Calculated properties

[PET-OMAD-S (machine-learned potential)] TiNbSi2 (space group Cmmm, No. 65), (010) face, 9.0 Å film: surface energy = 1.22 J/m²
[PBE] RuCuTi2 (space group P4/mmm, No. 123): density of states within about 0.2 eV of the Fermi level = 0.937 states/eV per atom, mean Fermi velocity = 2.731 10⁵ m/s
[HSE06] LiZnF3 (space group R3c): computed least direct gap = 7.03 eV
[HSE06] LiSr2PdH5 (space group Pmmm): volume = 12.5 Å³ per atom
[r2SCAN] BeZrO3 (space group R-3c, No. 167): net moment = 0.00 μB per atom
[r2SCAN] Nb2RuH (space group I4/mcm, No. 140): net moment = 0.00 μB per atom
[PET-OMat-S (machine-learned potential)] TaNbMoC2 (space group R3m, No. 160): energy of formation = -0.46 eV per atom
[PBE] LaSn (space group I4/mmm, No. 139): density = 7.12 g/cm³, energy above competing phases = 63 meV/atom, cohesive energy = 4.45 eV/atom, states at Fermi level = 0.91 per eV per atom
[MEAM (force field)] Cu3Au-type PdCu3, +1.6% biaxial strain in the (001) plane: lowest optical phonon at the zone centre (negative if imaginary) = 114.3 cm⁻¹
[r2SCAN+rVV10] RbAuSe2 (space group Immm): energy of formation = -0.61 eV per atom
[r2SCAN] TiHg (space group P4/mmm, No. 123): shear modulus = 52 GPa, Young's modulus = 136 GPa
[r2SCAN] ScPd5H4 (space group C2, No. 5): energy of formation = -0.37 eV per atom
[r2SCAN] YCuO2 (space group R-3m, No. 166), on the lattice of LaCuO2 (remark: doubtful): mean electron mass = 0.80 electron masses
[HSE06] CaPtO3 (space group Cmcm, No. 63): computed least direct gap = 3.26 eV, density = 8.29 g/cm³, energy above competing phases = 12 meV/atom
[PBEsol] LiLu4AlSe8 (space group F-43m), +2.4% biaxial strain in the (110) plane: hole mass (harmonic mean over directions) = 0.374 m_e, energy relative to the unstrained cell = 8.010 meV/atom, mean in-plane stress, positive in tension = 2.139 GPa
[r2SCAN] SmBi2 (space group Cmcm, No. 63): density = 10.33 g/cm³, energy above competing phases = 85 meV/atom, states at Fermi level = 0.46 per eV per atom
[r2SCAN] Na4Mn2P2O (space group I4mm, No. 107): density = 2.94 g/cm³, energy above competing phases = 128 meV/atom, cohesive energy = 3.08 eV/atom
[PBE] TaFe3B2 (space group P6/mmm, No. 191), no spin: volume = 10.0 Å³ per atom
[PBEsol] cubic Pt3Al, +1.5% uniaxial strain along [110]: computed band gap = 0.00 eV
[r2SCAN] MnFePt2Sb2 (space group P-4m2, No. 115): volume = 19.8 Å³ per atom
[PET-OMat-S (machine-learned potential)] Ca2ZnAs2 (space group I4/mmm, No. 139): volume = 28.5 Å³ per atom
[PBE] Rh2Ga2Ge (space group P-4c2, No. 116): density = 8.78 g/cm³, energy above competing phases = 12 meV/atom, cohesive energy = 4.62 eV/atom, states at Fermi level = 0.17 per eV per atom
[PBE] antifluorite magnesium silicide, -1.5% uniaxial strain along [110] (remark: doubtful: the gap is so narrow that the bands may be crossed or inverted): computed band gap = 0.12 eV [experimental value: unstrained Mg2Si (antifluorite, Fm-3m): band gap = 0.77 eV (0 K)]
[HSE06] ordered Mg0.5Zn0.5Te (space group P-4m2, No. 115), -4.5% biaxial strain in the (001) plane, other dimensions held: computed smallest direct gap = 2.823 eV